Simulation summary

Within r2SCAN, LaSc2MgPt2 (P-3m1) is found to have an electronic DOS at the Fermi energy of 0.76 per eV per atom. In3Ta3O6(BO3)2 (P-62m) was studied in HSE06, where its calculated bandgap equals 2.21 eV.